DFT results

Task: estimate the r2SCAN, initial state alone result for Ge1 Te4 Zr1 (Cmc21) (element: Te).
Answer: mean initial-state estimate of the Te 3d5/2 binding energy 571.93 eV and range of the initial-state estimates of Te 3d5/2 over the sites 0.86 eV

Task: estimate the r2SCAN, initial state alone result for Al2 Pb1 Te3 (P-3m1) (element: Te).
Answer: mean initial-state estimate of the Te 3d5/2 binding energy 572.66 eV and range of the initial-state estimates of Te 3d5/2 over the sites 1.34 eV